First-principles data

| Compound | Symmetry | Theory | Remark | Result |
|---|---|---|---|---|
| BaCd2Sb2 | I41/amd | r2SCAN | - | unit cell volume 766.6 Å³; number of atoms in the cell 20 |
| InS | Pnnm | MACE-MPA-0 (machine-learned potential) | - | volume of the unit cell 199.4 Å³; number of atoms in the cell 8 |
| ordered In₀.₇₅Ga₀.₂₅P | No. 121 | r2SCAN | - | unit-cell volume (16 atoms) 388.3 Å³; volume per atom 24.27 Å³ |
| Y3PtGe2 | Pnma | r2SCAN | - | unit cell volume (Z = 4) 563.0 Å³ |
| chalcopyrite CuGaTe2 | I-42d | r2SCAN | - | unit cell volume 437.1 Å³; number of formula units Z 4 |
| InBAs₂ | No. 156 | PET-OMat-S (machine-learned potential) | - | cell volume V 166.5 Å³; number of atoms in the cell 8 |
| ScInGa₂S₆ | No. 44 | MACE-MPA-0 (machine-learned potential) | - | unit cell volume 883.9 Å³; number of formula units Z 4 |
| NbPt3 | Pm-3m | HSE06 | - | conventional cell volume 62.03 Å³; number of atoms in the cell 4 |
| NaBeAs | No. 194 | MS2 | - | unit cell volume 111.6 Å³; number of atoms in the cell 6 |
| Ti₃Ru₄Al | No. 69 | PET-OMat-S (machine-learned potential) | - | unit cell volume 459.3 Å³; number of formula units Z 4 |
| AgVCl₄ | No. 74 | r2SCAN+rVV10 | - | volume of the conventional unit cell (Z = 4) 589.4 Å³; volume per atom 24.56 Å³ |
| ordered Sn₀.₂₅Si₀.₇₅O₂ | No. 143 | PBEsol | - | conventional cell volume 210.8 Å³; number of atoms in the cell 12; volume per atom 17.56 Å³ |
| Ca2N | R-3m | PBE | - | volume of the conventional unit cell (hexagonal axes) 216.6 Å³; number of atoms in the cell 9; volume per atom 24.07 Å³ |
| beta-Ga2O3 | C2/m | PBEsol | - | cell volume V (Z = 4) 211.6 Å³ |
| Cu₅Zn₃FeS₉ | No. 157 | r2SCAN | - | conventional cell volume 328.0 Å³; number of formula units Z 1 |
| GaAlN2 | R3m | PBEsol | - | conventional cell volume (hexagonal axes, 24 atoms) 262.3 Å³; volume per atom 10.93 Å³ |
| Ca3YTe4 | Cmmm | rMS-RPBEl | - | cell volume V (16 atoms) 518.4 Å³ |
| ScH3 | Fm-3m | r2SCAN | - | unit cell volume 107.0 Å³; number of formula units Z 4 |
| Nb₃MoS₈ | No. 25 | GFN1-xTB (tight binding) | doubtful: it relaxed to a cell whose proportions differ from the given one's by over 8% | unit cell volume 204.4 Å³; number of formula units Z 1 |
| ordered Ta₀.₅Nb₀.₅W | No. 123 | r2SCAN | - | unit cell volume (4 atoms) 67.16 Å³ |
| nickel | No. 225 | CHGNet 0.3.0 (machine-learned potential) | - | volume of the unit cell 43.00 Å³; number of atoms in the cell 4 |
| CaCdCl₄ | No. 10 | PBE+D4 | - | volume of the conventional unit cell 156.8 Å³; number of atoms in the cell 6; volume per atom 26.13 Å³ |
| Pd3PtZn2 | P4/mmm | r2SCAN | - | unit cell volume (Z = 1) 85.63 Å³ |
| calcium bismuth tantalate | No. 36 | r2SCAN | - | unit cell volume (56 atoms) 749.3 Å³ |